Compound & Symmetry & System & Theory & Result \\
\hline
Ti3Sn7O20 & Cmmm & neutral O vacancy, site 4i at 0 0.3 0, O-rich & DFT (r2SCAN) & unrelaxed defect formation energy 4.96 eV; Δμ$_{tot}$ 0.0 Bohr magnetons \\
Pt$_2$Al & No. 62 & neutral aluminum vacancy defect, Al-rich growth conditions & DFT (r2SCAN) & unrelaxed defect formation energy 3.36 eV; Δμ$_{tot}$ 0.0 Bohr magnetons \\
PrFeGe$_3$ & No. 107 & neutral praseodymium vacancy defect, Pr-rich growth conditions & DFT (r2SCAN) & unrelaxed defect formation energy 4.47 eV; change in the non-4f part of the net moment 0.4 Bohr magnetons \\
CuNbO$_3$ & No. 12 & neutral copper vacancy defect, 4g site at (0, 0.15, 0), under Cu-rich conditions & DFT (r2SCAN) & unrelaxed defect formation energy 1.10 eV \\